DFT results

Within SevenNet-0 (machine-learned potential), Zr₂FeSi₃ (space group #194) is found to have a conventional cell volume of 175.4 Å³ and a number of formula units Z of 2.
Within DFT (PBEsol), Li₂VNbS₆ (space group #148) is found to have a cell volume V (hexagonal axes) of 514.7 Å³ and a number of atoms in the cell of 30.
Within DFT (PBEsol), YBiO₄ (space group #141) is found to have a unit cell volume of 369.8 Å³ and a number of atoms in the cell of 24.
Within DFT-LDA, Cs2Se5 (space group C2/m) is found to have a unit-cell volume of 428.1 Å³ and a number of formula units Z of 2.
Within r2SCAN meta-GGA, YPt₅Si (space group #123) is found to have a volume of the conventional unit cell (7 atoms) of 115.2 Å³ and a volume per atom of 16.46 Å³.
Within r2SCAN+rVV10, Rb₂NdYSe₄ (space group #10) is found to have a unit cell volume (8 atoms) of 249.6 Å³ and a volume per atom of 31.20 Å³.
Within r2SCAN+rVV10, TaV₃Te₈ (space group #187) is found to have a unit cell volume of 316.2 Å³ and a number of atoms in the cell of 12.
Within r2SCAN meta-GGA, SrIrRhO6 (space group P312) is found to have a cell volume (9 atoms) of 125.2 Å³.
Within optB86b-vdW, ZrCl (space group #166) is found to have a unit cell volume (hexagonal axes, 12 atoms) of 269.2 Å³.
Within r2SCAN meta-GGA, Ba₃Cu₄Sb₄ (space group #12) is found to have a conventional cell volume (Z = 2) of 589.6 Å³.
Co₇Ga (space group #225) was studied in r2SCAN meta-GGA, where its unit cell volume equals 357.8 Å³, its number of formula units Z equals 4 and its volume per atom equals 11.18 Å³.
SiBr₃ (space group #12) was studied in r2SCAN+D4, where its unit cell volume (16 atoms) equals 546.1 Å³.